r2SCAN meta-GGA run on Y6Zn5Si (space group Cmmm) finished: states at the Fermi level per eV per atom of its element (Y 4d) = 1.28, states at the Fermi level per eV per atom of its element (Zn 3d) = 0.021, states at the Fermi level per eV per atom of its element (Si 3p) = 0.20
r2SCAN meta-GGA run on Ga3Y2Ge2 (space group C2/m) finished: states at the Fermi level per eV per atom of its element (Y 4d) = 0.41, states at the Fermi level per eV per atom of its element (Ga 4s) = 0.055, states at the Fermi level per eV per atom of its element (Ga 4p) = 0.17, states at the Fermi level per eV per atom of its element (Ge 4s) = 0.024, states at the Fermi level per eV per atom of its element (Ge 4p) = 0.16
r2SCAN meta-GGA run on Cu3PdSr2As4 (space group P-4m2) finished: states at the Fermi level per eV per atom of its element (Sr 4d) = 0.22, states at the Fermi level per eV per atom of its element (Pd 4d) = 0.52, states at the Fermi level per eV per atom of its element (Cu 3d) = 0.19, states at the Fermi level per eV per atom of its element (As 4s) = 0.032, states at the Fermi level per eV per atom of its element (As 4p) = 0.54
r²SCAN+rVV10 run on Sr2SbAs2 (space group P4/mbm) finished: states at the Fermi level per eV per atom of its element (Sr 4d) = 0.26, states at the Fermi level per eV per atom of its element (Sb 5s) = 0.14, states at the Fermi level per eV per atom of its element (Sb 5p) = 0.27, states at the Fermi level per eV per atom of its element (As 4s) = 0.008, states at the Fermi level per eV per atom of its element (As 4p) = 0.91
r2SCAN meta-GGA run on Ga2Fe2YB (space group P4/mmm) finished: states at the Fermi level per eV per atom of its element (Y 4d) = 0.73, states at the Fermi level per eV per atom of its element (Fe 3d) = 0.54, states at the Fermi level per eV per atom of its element (Ga 4s) = 0.013, states at the Fermi level per eV per atom of its element (Ga 4p) = 0.16, states at the Fermi level per eV per atom of its element (B 2p) = 0.090
r2SCAN meta-GGA run on SnIr5Sc6 (space group Immm) finished: states at the Fermi level per eV per atom of its element (Sc 3d) = 0.16, states at the Fermi level per eV per atom of its element (Ir 5d) = 0.55, states at the Fermi level per eV per atom of its element (Sn 5s) = 0.10, states at the Fermi level per eV per atom of its element (Sn 5p) = 0.27
r2SCAN meta-GGA run on Sn4Rh (space group Ccce) finished: states at the Fermi level per eV per atom of its element (Rh 4d) = 0.27, states at the Fermi level per eV per atom of its element (Sn 5s) = 0.076, states at the Fermi level per eV per atom of its element (Sn 5p) = 0.33
r2SCAN meta-GGA run on ZnPt4La (space group Cmmm) finished: states at the Fermi level per eV per atom of its element (La 5d) = 0.32, states at the Fermi level per eV per atom of its element (La 4f) = 0.052, states at the Fermi level per eV per atom of its element (Pt 5d) = 0.33, states at the Fermi level per eV per atom of its element (Zn 3d) = 0.013
r2SCAN meta-GGA run on AuCu3-type Ga3Lu finished: states at the Fermi level per eV per atom of its element (Lu 5d) = 0.44, states at the Fermi level per eV per atom of its element (Lu 4f) = 0.008, states at the Fermi level per eV per atom of its element (Ga 4s) = 0.13, states at the Fermi level per eV per atom of its element (Ga 4p) = 0.25
r2SCAN meta-GGA run on Ti2NiPdCu2Al2 (space group P-4m2) finished: states at the Fermi level per eV per atom of its element (Ti 3d) = 0.94, states at the Fermi level per eV per atom of its element (Ni 3d) = 0.42, states at the Fermi level per eV per atom of its element (Pd 4d) = 0.17, states at the Fermi level per eV per atom of its element (Cu 3d) = 0.15, states at the Fermi level per eV per atom of its element (Al 3p) = 0.24
r2SCAN meta-GGA run on Ga2ZnAuSc4 (space group R-3m) finished: states at the Fermi level per eV per atom of its element (Sc 3d) = 0.90, states at the Fermi level per eV per atom of its element (Au 5d) = 0.15, states at the Fermi level per eV per atom of its element (Zn 3d) = 0.010, states at the Fermi level per eV per atom of its element (Ga 4s) = 0.030, states at the Fermi level per eV per atom of its element (Ga 4p) = 0.12
r2SCAN meta-GGA run on Pt2IrNi2 (space group R-3m) finished: states at the Fermi level per eV per atom of its element (Ni 3d) = 1.72, states at the Fermi level per eV per atom of its element (Ir 5d) = 0.70, states at the Fermi level per eV per atom of its element (Pt 5d) = 0.97
r²SCAN+rVV10 run on WTaTe4 (space group Pmn21) finished: states at the Fermi level per eV per atom of its element (Ta 5d) = 0.59, states at the Fermi level per eV per atom of its element (W 5d) = 0.57, states at the Fermi level per eV per atom of its element (Te 5s) = 0.011, states at the Fermi level per eV per atom of its element (Te 5p) = 0.25
r2SCAN meta-GGA run on RuPu3Ca4N8 (space group R-3m) finished: states at the Fermi level per eV per atom of its element (Ca 3d) = 0.029, states at the Fermi level per eV per atom of its element (Pu 6d) = 0.026, states at the Fermi level per eV per atom of its element (Pu 5f) = 0.86, states at the Fermi level per eV per atom of its element (Ru 4d) = 0.34, states at the Fermi level per eV per atom of its element (N 2p) = 0.076
r2SCAN meta-GGA run on ErMo6S8 (space group R-3) finished: states at the Fermi level per eV per atom of its element (Er 5d) = 0.13, states at the Fermi level per eV per atom of its element (Mo 4d) = 0.63, states at the Fermi level per eV per atom of its element (S 3p) = 0.17
r2SCAN meta-GGA run on Co2Ga (space group Pnma) finished: states at the Fermi level per eV per atom of its element (Co 3d) = 0.38, states at the Fermi level per eV per atom of its element (Ga 4s) = 0.036, states at the Fermi level per eV per atom of its element (Ga 4p) = 0.21
r2SCAN meta-GGA run on Ir5Hf2Ge (space group Pbam) finished: states at the Fermi level per eV per atom of its element (Hf 5d) = 0.088, states at the Fermi level per eV per atom of its element (Ir 5d) = 0.43, states at the Fermi level per eV per atom of its element (Ge 4s) = 0.012, states at the Fermi level per eV per atom of its element (Ge 4p) = 0.095
r2SCAN meta-GGA run on AlIrRuV (space group F-43m) finished: states at the Fermi level per eV per atom of its element (V 3d) = 1.88, states at the Fermi level per eV per atom of its element (Ru 4d) = 0.28, states at the Fermi level per eV per atom of its element (Ir 5d) = 0.31, states at the Fermi level per eV per atom of its element (Al 3p) = 0.017
r2SCAN meta-GGA run on Al3Au2NiZr3 (space group P-62m) finished: states at the Fermi level per eV per atom of its element (Zr 4d) = 0.62, states at the Fermi level per eV per atom of its element (Ni 3d) = 0.16, states at the Fermi level per eV per atom of its element (Au 5d) = 0.087, states at the Fermi level per eV per atom of its element (Al 3p) = 0.21
r2SCAN meta-GGA run on Ag5Ni2Y4 (space group P2/m) finished: states at the Fermi level per eV per atom of its element (Y 4d) = 1.07, states at the Fermi level per eV per atom of its element (Ni 3d) = 0.37, states at the Fermi level per eV per atom of its element (Ag 4d) = 0.047
r2SCAN meta-GGA run on GaV2 (space group Pnma) finished: states at the Fermi level per eV per atom of its element (V 3d) = 0.71, states at the Fermi level per eV per atom of its element (Ga 4s) = 0.009, states at the Fermi level per eV per atom of its element (Ga 4p) = 0.097
r2SCAN meta-GGA run on ZnPt2Sc (space group Pmmn) finished: states at the Fermi level per eV per atom of its element (Sc 3d) = 0.56, states at the Fermi level per eV per atom of its element (Pt 5d) = 0.15, states at the Fermi level per eV per atom of its element (Zn 3d) = 0.007
r2SCAN meta-GGA run on RhTl2Rb2O6 (space group C2/m) finished: states at the Fermi level per eV per atom of its element (Tl 6s) = 0.017, states at the Fermi level per eV per atom of its element (Tl 6p) = 0.064, states at the Fermi level per eV per atom of its element (Rh 4d) = 1.80, states at the Fermi level per eV per atom of its element (O 2p) = 0.21
r2SCAN meta-GGA run on Ni9MoTi2 (space group P4/mmm) finished: states at the Fermi level per eV per atom of its element (Ti 3d) = 0.55, states at the Fermi level per eV per atom of its element (Mo 4d) = 2.44, states at the Fermi level per eV per atom of its element (Ni 3d) = 0.36